compound; symmetry; method; mean-field critical temperature [K]; Curie–Weiss θ [K]; magnon band width [meV]; spin-wave stiffness constant D [meV Å²]; exchange stiffness [pJ/m]
lanthanum vanadium sulfide LaVS₃; Pnma, orthorhombic; r²SCAN; 724; 724; 306; 45; 0.36